Simulation summary

Task: estimate the r²SCAN result for Sb on Si's site in amorphous Na2Si2O5 (mean over sites, Fermi level at the valence band's top, against rhombohedral Sb and Si) (remark: the same calculation in HSE06 failed its lab check; a learned potential made the glass).
Answer: formation energy (charge +1) 4.71 eV, formation energy (charge 0) 6.27 eV and formation energy (charge -1) 7.71 eV